Calculated properties

[r2SCAN+U] LiCr2TiO6 (space group P1): shortest Cr–O distance = 1.82 Å, shortest Ti–O distance = 1.85 Å, shortest Li–O distance = 1.99 Å
[r2SCAN] calcium zinc oxysulfide (space group Pnma): shortest Zn–O distance = 1.91 Å, shortest Ca–O distance = 2.27 Å, shortest Zn–S distance = 2.38 Å
[r2SCAN] TiTa2C2 (space group C2/c): shortest Ti–C distance = 2.11 Å, shortest Ta–C distance = 2.12 Å
[r2SCAN+rVV10] Sr3NbAs4 (space group Pnma): shortest Nb–As distance = 2.40 Å, shortest Sr–As distance = 3.05 Å
[r2SCAN+rVV10] Tl8PaSe6 (space group R-3): shortest Pa–Se distance = 2.88 Å, shortest Tl–Se distance = 2.96 Å
[r2SCAN] YAgS2 (space group Pnma): shortest Ag–S distance = 2.49 Å, shortest Y–S distance = 2.71 Å
[r2SCAN] Co3Ga (space group Immm): Co–Co nearest-neighbor distance = 2.44 Å, shortest Co–Ga distance = 2.46 Å
[r2SCAN] MnCoRhGa (space group F-43m): shortest Co–Ga distance = 2.56 Å, shortest Mn–Co distance = 2.56 Å, shortest Mn–Rh distance = 2.56 Å
[r2SCAN] Mg4AuSn3 (space group P4/mmm): shortest Mg–Au distance = 2.82 Å, shortest Mg–Sn distance = 3.18 Å
[r2SCAN] CoV3S6 (space group P6322): shortest V–S distance = 2.34 Å, shortest Co–S distance = 2.36 Å
[r2SCAN+rVV10] RaSe2F10 (space group C2/c): shortest Se–F distance = 1.77 Å, shortest Ra–F distance = 2.78 Å
[r2SCAN] α-trimagnesium diarsenide: shortest Mg–As distance = 2.61 Å